Bi3Lu5S12 in Pm, monoclinic by r2SCAN+rVV10 → volume of the conventional unit cell 460.6 Å³, number of atoms in the cell 20
KNaAuAsO4 in I-4 by SevenNet-0 (machine-learned potential) → unit cell volume (Z = 2) 260.3 Å³
SnZrO3 in P4mm by r2SCAN → conventional cell volume (5 atoms) 72.37 Å³
C3Ge2Si3Sn2 in R3m, rhombohedral by PBEsol → cell volume (hexagonal axes, Z = 3) 482.1 Å³
Nb2W5 in R-3m, rhombohedral by r2SCAN → conventional cell volume (hexagonal axes) 344.8 Å³, number of atoms in the cell 21, volume per atom 16.42 Å³
GeS2 in P42/nmc, tetragonal by rev-vdW-DF2 → volume of the conventional unit cell (6 atoms) 133.6 Å³
CaPtRuSi2 in I-4m2, tetragonal by LDA → unit cell volume (10 atoms) 162.7 Å³
FMnSe3V in Cm, monoclinic by r2SCAN+rVV10 → conventional cell volume (120 atoms) 2333 Å³, volume per atom 19.44 Å³
AlInSb2 in P3m1, trigonal by PET-OMat-S+D3(BJ) (machine-learned potential) → cell volume 128.0 Å³, number of formula units Z 1
Ag2ZnGeTe2Se2 in P1 by PBEsol → unit-cell volume 214.1 Å³, number of formula units Z 1
C3S8 in P-1, triclinic by rVV10 → unit cell volume 449.5 Å³, number of formula units Z 2
GeSi2Ti5 in I4/mcm, tetragonal by r2SCAN → unit cell volume 498.2 Å³, number of atoms in the cell 32
SrLa2S2F4 in I4/mmm by HSE06 → cell volume V 325.3 Å³, number of formula units Z 2, volume per atom 18.07 Å³
S4SnTl4 in P21/c, monoclinic by HSE06 → volume of the unit cell 1111 Å³, number of formula units Z 4, volume per atom 30.86 Å³
AlZn3 in P-1, triclinic by HISS → unit cell volume (4 atoms) 61.76 Å³
FeCoSi in Pnma by r2SCAN → volume of the conventional unit cell (Z = 4) 132.4 Å³
LiNaNbO6Ta in R3, rhombohedral by LDA → unit cell volume (hexagonal axes) 328.9 Å³, number of formula units Z 3, volume per atom 10.96 Å³
IrMo7 in Pm-3, cubic by r2SCAN → conventional cell volume (Z = 1) 124.5 Å³
AsBiCs3Na2Rb in P3m1, trigonal by HSE06 → cell volume (8 atoms) 348.6 Å³, volume per atom 43.58 Å³
TmS in Fm-3m by r2SCAN → unit-cell volume 157.8 Å³, number of formula units Z 4
K3BiS3 in P213 by r2SCAN+rVV10 → unit cell volume (Z = 4) 821.2 Å³
RbBiO3 in Cmcm by HSE06 → unit cell volume (20 atoms) 322.8 Å³, volume per atom 16.14 Å³
cubic perovskite MnO3Sr by r2SCAN → cell volume V 54.50 Å³, number of formula units Z 1, volume per atom 10.90 Å³
IrPtSnSiSb in P21 by r2SCAN+rVV10 → volume of the conventional unit cell 1538 Å³, number of formula units Z 16